formula & space group & method & result \\
\hline
C15b ZrCu$_5$ & - & r2SCAN meta-GGA & mean Zr on-site force constant 117 N/m; mean Cu on-site force constant 125 N/m \\
trigonal MgSnTeO$_6$ & No. 163 & r2SCAN meta-GGA & mean Mg on-site force constant 95 N/m; mean Sn on-site force constant 459 N/m; mean Te on-site force constant 768 N/m; mean O on-site force constant 245 N/m \\
monoclinic C$_4$H$_3$KN$_2$O$_4$ & No. 15 & r²SCAN+rVV10 & mean K on-site force constant 40 N/m; mean C on-site force constant 795 N/m; mean O on-site force constant 412 N/m; mean N on-site force constant 687 N/m; mean H on-site force constant 223 N/m \\
TiFeAs & P-62m & r2SCAN meta-GGA & mean Ti on-site force constant 148 N/m; mean Fe on-site force constant 149 N/m; mean As on-site force constant 220 N/m \\